Crystal; Symmetry; Method; Energy above hull [meV/atom]; Cohesive energy [eV/atom]; States at Fermi level [per eV per atom]; Unenhanced Sommerfeld coefficient [mJ/(mol K²)]; Density [g/cm³]
In2Rh2Mg3; R-3m; DFT (r2SCAN); 20; 3.42; 0.43; 7.14; 6.57
NbPdSe5; Cmcm; r²SCAN+rVV10; 15; 4.12; 0.21; 3.43; 6.26